CuTi (Pm-3m, no. 221), constrained to the CuHf lattice / PBEsol / density of states within about 0.2 eV of the Fermi level: 0.868 states/eV per atom / mean Fermi velocity: 2.820 10⁵ m/s / spin polarisation near the Fermi level: 1.92 % / shear modulus (Hill average): 32.87 GPa / Young's modulus (Hill average): 85.31 GPa / elastic constant C11: 95.58 GPa [observed: unstrained CuTi (amorphous): Young's modulus 98.6 GPa (metallic glass)]
LiZn2GaPb (I-4m2) / r2SCAN / density of states within about 0.2 eV of the Fermi level: 0.310 states/eV per atom
Co5NiGa6, (010) film, about 12 Å thick ({110} on the underlying cubic axes) / HSE06 / density of states within about 0.2 eV of the Fermi level: 0.166 states/eV per atom / spin polarisation near the Fermi level: 47.71 % / largest spin moment on one atom: 1.762 μB
LaPt (Fm-3m, no. 225), (110) face, t_film = 8.4 Å / sX-LDA / density of states within about 0.2 eV of the Fermi level: 0.580 states/eV per atom
CaFe2Si2 (I4/mmm, no. 139), +2% uniaxial deformation along [100], cell otherwise fixed / PBEsol+SOC / density of states within about 0.2 eV of the Fermi level: 0.879 states/eV per atom / largest spin moment on one atom: 1.484 μB / largest orbital moment on one atom, in size: 0.044 μB
C2Si3 (Imma, no. 74), at a pressure of 3 GPa / OFR2 / density of states within about 0.2 eV of the Fermi level: 0.180 states/eV per atom
ZrRuC (P-62m, no. 189) / r2SCAN / density of states within about 0.2 eV of the Fermi level: 0.493 states/eV per atom
TaNbCSe2, sheet, two layers, parallel, Se over Se / r²SCAN+D3(BJ) (remark: doubtful) / density of states within about 0.2 eV of the Fermi level: 0.227 states/eV per atom
ScCuAlSn (Pmmm, no. 47) / revTPSS / density of states within about 0.2 eV of the Fermi level: 0.318 states/eV per atom / mean Fermi velocity: 7.445 10⁵ m/s
Mg2RhAu4 (I4/mmm) / vdW-DF2 / density of states within about 0.2 eV of the Fermi level: 0.418 states/eV per atom
TaPt2S2Se4 (P3m1, no. 156), +1% strain applied along the [11-20] axis / r²SCAN+D3(BJ) / density of states within about 0.2 eV of the Fermi level: 0.259 states/eV per atom / energy relative to the unstrained cell: 0.840 meV/atom / uniaxial stress, positive in tension: 1.252 GPa
VNiGa (P63/mmc, no. 194), (11-20) face, t_film = 8.2 Å / rMS-RPBEl / density of states within about 0.2 eV of the Fermi level: 0.753 states/eV per atom
Al2BiSbTe4 (P2/m, no. 10), at a pressure of 2 GPa / HSE06 / density of states within about 0.2 eV of the Fermi level: 0.363 states/eV per atom
AlRuNi2C (P4/mmm, no. 123) / MS1 / density of states within about 0.2 eV of the Fermi level: 0.439 states/eV per atom
rutile-type iridium oxide, -1.5% strain applied along the [001] axis / optB88-vdW / density of states within about 0.2 eV of the Fermi level: 0.516 states/eV per atom / energy relative to the unstrained cell: 3.744 meV/atom / uniaxial stress, positive in tension: -7.064 GPa
NbO2 (Fm-3m) / HSE06 (remark: doubtful: a missing or small moment may come from starting with too little spin, or none) / density of states within about 0.2 eV of the Fermi level: 0.855 states/eV per atom / mean Fermi velocity: 2.429 10⁵ m/s / energy relative to the I41/a structure: 352.2 meV/atom
Pb3HgTe4 (P4/mmm, no. 123) / vdW-DF-cx (remark: doubtful: the average over energy may be far from the value at the Fermi level itself, and can even change the other way) / density of states within about 0.2 eV of the Fermi level: 0.343 states/eV per atom
Zr2Mg (I4/mmm, no. 139), constrained to the Zr2Cd lattice / r²SCAN+SOC / density of states within about 0.2 eV of the Fermi level: 0.908 states/eV per atom / mean Fermi velocity: 3.094 10⁵ m/s
MoCo2Au2 (P-3m1, no. 164) / rev-vdW-DF2 / density of states within about 0.2 eV of the Fermi level: 1.028 states/eV per atom / spin polarisation near the Fermi level: -18.86 % / largest spin moment on one atom: 0.953 μB
NbIr2Al (Fm-3m, no. 225) / LDA / density of states within about 0.2 eV of the Fermi level: 1.412 states/eV per atom / mean Fermi velocity: 2.331 10⁵ m/s
RuAl (P42/mmc) / WC / density of states within about 0.2 eV of the Fermi level: 1.079 states/eV per atom
NbO (niobium monoxide) (Pm-3m, no. 221), +0.5% strain applied along the [111] axis / LDA / density of states within about 0.2 eV of the Fermi level: 0.396 states/eV per atom / energy relative to the unstrained cell: 0.250 meV/atom / uniaxial stress, positive in tension: 1.458 GPa
Zr3O, (10-10) film, about 8 Å thick, with S for the outermost O / r2SCAN / density of states within about 0.2 eV of the Fermi level: 0.578 states/eV per atom
Ca3Zn2Ga (P4/mmm), +0.5% biaxial strain in the (100) plane / r²SCAN+SOC / density of states within about 0.2 eV of the Fermi level: 0.490 states/eV per atom / energy relative to the unstrained cell: 0.200 meV/atom / mean in-plane stress, positive in tension: 0.351 GPa
InBi, (010) film, about 8 Å thick (on the ordered crystal's own axes) / TASK (remark: doubtful: the run may have ended in a false, metastable or unconverged electronic or spin state) / density of states within about 0.2 eV of the Fermi level: 0.551 states/eV per atom
Mg2LaAs2 (P-3m1, no. 164) / M06-SX / density of states within about 0.2 eV of the Fermi level: 0.255 states/eV per atom
RuIr2NiAl4 (P4mm, no. 99), (110) face, t_film = 4.2 Å / BLYP / density of states within about 0.2 eV of the Fermi level: 0.793 states/eV per atom
Zr3Nb2N5 (C2/m, no. 12) / WC / density of states within about 0.2 eV of the Fermi level: 0.321 states/eV per atom
Re3S4Te2 (P3m1, no. 156) / HSE06+D3(BJ) / density of states within about 0.2 eV of the Fermi level: 0.406 states/eV per atom
BaMg2LaNi (P4/mmm) / N12-SX / density of states within about 0.2 eV of the Fermi level: 0.416 states/eV per atom
K2HfNbO6 (Fm-3m, no. 225) / r2SCAN / density of states within about 0.2 eV of the Fermi level: 0.506 states/eV per atom / shear modulus (Hill average): 101.5 GPa / Young's modulus (Hill average): 255.0 GPa / elastic constant C11: 379.7 GPa / elastic constant C12: 71.56 GPa / elastic constant C44: 76.29 GPa
H2Hg2O3 (P-3m1) / vdW-DF-cx / density of states within about 0.2 eV of the Fermi level: 0.254 states/eV per atom / shear modulus (Hill average): 7.45 GPa / Young's modulus (Hill average): 21.48 GPa / elastic constant C11: 97.80 GPa / elastic constant C12: 63.69 GPa / elastic constant C13: 41.01 GPa